Simulation summary

We ran r2SCAN on Hf2AlGe4 [P-4m2] and found that its states at the Fermi level is 0.27 per eV per atom. When Ta4Nb5Pd [P4/mmm] is calculated with r2SCAN, the states at the Fermi level is 1.07 per eV per atom. We ran r2SCAN on LiAcMgPt2 [I-4m2] and found that its states at the Fermi level is 0.42 per eV per atom. We ran r2SCAN on LaAuZn2Ge [I4mm] and found that its states at the Fermi level is 0.41 per eV per atom. When SrPd2Si [Cmcm] is calculated with r2SCAN, the states at the Fermi level is 0.38 per eV per atom. When ZrFeAl5 [P4/mmm] is calculated with r2SCAN, the states at the Fermi level is 0.41 per eV per atom. We ran r2SCAN on Sc2ZrInO [P4/mmm] and found that its states at the Fermi level is 0.65 per eV per atom. We ran r²SCAN+U on Sr2CaCu3O6 [P4/mmm] and found that its states at the Fermi level is 0.25 per eV per atom. We ran r2SCAN on Zr2CdIn [Cmmm] and found that its states at the Fermi level is 0.69 per eV per atom. We ran r2SCAN on Zr2Co2In [Cmmm] and found that its states at the Fermi level is 0.51 per eV per atom. When La4Cu2N [C2/m] is calculated with r2SCAN, the states at the Fermi level is 0.65 per eV per atom. We ran r2SCAN on La4CoZn3 [P4/mmm] and found that its states at the Fermi level is 0.80 per eV per atom. We ran r²SCAN+U on Mn3O2F6 [Pc] and found that its states at the Fermi level is 0.017 per eV per atom. We ran r²SCAN+rVV10 on Na3BaYb2BiSb2 [Amm2] and found that its states at the Fermi level is 0.26 per eV per atom. We ran r²SCAN+U on cubic strontium nickelate and found that its states at the Fermi level is 0.48 per eV per atom. When MoNiAs2 [P63/mmc] is calculated with r2SCAN, the states at the Fermi level is 0.32 per eV per atom.